Calculated properties

| Formula | Space group | Theory | Result |
|---|---|---|---|
| La₄Ca₂As₃N₂ | I4/mmm | r2SCAN+rVV10 | E_hull 101 meV per atom; crystal binding energy relative to isolated atoms 5.12 eV per atom; DOS at E_F 0.25 per eV per atom; unenhanced Sommerfeld coefficient γ 6.4 mJ/(mol K²); calculated density 5.22 g/cm³ |
| Nb₂TaSe₂S₄ | P3m1 | r2SCAN+rVV10 | E_hull 41 meV per atom; crystal binding energy relative to isolated atoms 5.51 eV per atom; DOS at E_F 0.45 per eV per atom; unenhanced Sommerfeld coefficient γ 9.54 mJ/(mol K²); calculated density 5.68 g/cm³; spin-orbit-corrected formation energy per atom -1.113 eV per atom |
| NiY₄TeSe₂ | P2/m | r2SCAN+rVV10 | E_hull 97 meV per atom; crystal binding energy relative to isolated atoms 5.23 eV per atom; DOS at E_F 0.59 per eV per atom; unenhanced Sommerfeld coefficient γ 11.12 mJ/(mol K²); calculated density 5.84 g/cm³; spin-orbit-corrected formation energy per atom -1.454 eV per atom |
| SrRhPdGa₂ intermetallic | I4̄m2 | r2SCAN | E_hull 20 meV per atom; crystal binding energy relative to isolated atoms 4.15 eV per atom; DOS at E_F 0.38 per eV per atom; unenhanced Sommerfeld coefficient γ 4.50 mJ/(mol K²); calculated density 7.42 g/cm³ |
| Ag₁₅InGa₄ intermetallic | P4/mmm | r2SCAN | E_hull 36 meV per atom; crystal binding energy relative to isolated atoms 2.83 eV per atom; DOS at E_F 0.29 per eV per atom; unenhanced Sommerfeld coefficient γ 13.6 mJ/(mol K²); calculated density 9.70 g/cm³ |
| La5In4Sn | P4/mmm | r2SCAN | E_hull 63 meV per atom; crystal binding energy relative to isolated atoms 3.92 eV per atom; DOS at E_F 0.68 per eV per atom; unenhanced Sommerfeld coefficient γ 16.1 mJ/(mol K²); calculated density 6.82 g/cm³; spin-orbit-corrected formation energy per atom -0.669 eV per atom |
| SrLa₂Bi₂ intermetallic | P4/mbm | r2SCAN+rVV10 | E_hull 47 meV per atom; crystal binding energy relative to isolated atoms 4.16 eV per atom; DOS at E_F 0.29 per eV per atom; unenhanced Sommerfeld coefficient γ 3.35 mJ/(mol K²); calculated density 7.37 g/cm³; spin-orbit-corrected formation energy per atom -1.042 eV per atom |
| Co₃O₅F | Pmn2₁ | r2SCAN+U | E_hull 170 meV per atom; DOS at E_F 0.20 per eV per atom; unenhanced Sommerfeld coefficient γ 4.32 mJ/(mol K²); calculated density 5.81 g/cm³ |
| SrPt₂Zn₂ intermetallic | P4/nmm | r2SCAN | E_hull 1 meV per atom; crystal binding energy relative to isolated atoms 3.98 eV per atom; DOS at E_F 0.31 per eV per atom; unenhanced Sommerfeld coefficient γ 3.60 mJ/(mol K²); calculated density 10.43 g/cm³; spin-orbit-corrected formation energy per atom -0.728 eV per atom |
| Y₃RhGa₅ intermetallic | P6̄2m | r2SCAN | E_hull 0.0 meV per atom; crystal binding energy relative to isolated atoms 4.40 eV per atom; DOS at E_F 0.29 per eV per atom; unenhanced Sommerfeld coefficient γ 6.03 mJ/(mol K²); calculated density 6.75 g/cm³ |
| La2Au4SnGe3 | P-4m2 | r2SCAN | E_hull 7 meV per atom; crystal binding energy relative to isolated atoms 4.29 eV per atom; DOS at E_F 0.38 per eV per atom; unenhanced Sommerfeld coefficient γ 8.9 mJ/(mol K²); calculated density 10.63 g/cm³; spin-orbit-corrected formation energy per atom -0.661 eV per atom |
| Mn₂Co intermetallic | Cmcm | r2SCAN | E_hull 63 meV per atom; crystal binding energy relative to isolated atoms 3.89 eV per atom; DOS at E_F 0.27 per eV per atom; unenhanced Sommerfeld coefficient γ 1.95 mJ/(mol K²); calculated density 7.53 g/cm³ |